Ra2AcTaO6 (P1) was studied in r2SCANh, where its total magnetization equals 0.00 μB per formula unit.

Within HSEsol, FrLu₂Se₄Tl (R-3m) is found to have a magnetic moment of 0.00 μB per formula unit.

IrMg₂Pt₉ (P4/mmm) was studied in vdW-DF2 (remark: doubtful), where its net magnetic moment equals 0.00 μB/formula unit.

Within DFT-HSE06, NbO₈Ti₂V (Pmmm) (remark: another spin order may be lower) is found to have a net moment m per formula unit of 1.89 μ_B.

EuF3 (Pnma) was studied in vdW-DF2, where its total magnetization equals 6.0 μB per formula unit.

Within DFT-r2SCAN, F₄MoRb (P2₁/c) is found to have a magnetic moment per formula unit of 0.00 μB.

Within DFT-PBEsol, AgAl₂AuCu₂Mn₂ (P-4m2) (remark: another spin order may be lower) is found to have a total magnetic moment of 7.23 μB/formula unit.

U2Se3S (C2/m) was studied in r2SCAN+rVV10, where its total magnetic moment equals 0.00 μB/formula unit.

Within DFT (LDA), Rh₂RuSr₂ (Immm) is found to have a total spin moment of 0.46 μB per formula unit.

Within DFT-r2SCAN, MoSi₂ (Fddd) is found to have a total spin moment of 0.00 μB/formula unit.

Within DFT-r2SCAN, EuO₃Se (P2₁/m) (remark: the magnetic order is undecided) is found to have a net magnetic moment of 7.0 μB/formula unit.

Within r2SCAN+D4, Bi₃LuO₆ (R3) is found to have a magnetic moment of 0.00 μB/formula unit.

Within r2SCANh, OSr (Pm-3m) is found to have a magnetic moment of 0.00 μB/formula unit.

Ca₂CuGe₄Ru₃ (P-4m2) was studied in DFT-r2SCAN, where its total spin moment equals 0.00 μB/formula unit.

KPtBi (Cmcm) was studied in r2SCAN+rVV10, where its net moment per formula unit equals 0.00 μB.

CsO₆PTe (P312) was studied in r2SCAN+rVV10, where its magnetic moment equals 0.00 μB per formula unit.